- Co3NZn (space group No. 221): DFT-r2SCAN (remark: metallic, and in good metals electrons carry most of the heat) bulk over shear modulus 1.99, longitudinal sound speed 6.64 km/s, transverse sound speed 3.64 km/s, mean sound speed 4.06 km/s, Debye temperature 556 K, minimum lattice thermal conductivity 1.6 W/(m K)
- BaTe3 (201) surface (space group No. 113), half a layer of Ba termination above 3 Te, from the bulk band edges: DFT-HSE06 surface electron affinity 3.39 eV
- GdRhZn (space group No. 62): DFT-r2SCAN bulk modulus 106 GPa
- Nb4NiSi (space group No. 97): DFT-r2SCAN interband ε2 (3 eV) 20, interband ε2 (5 eV) 12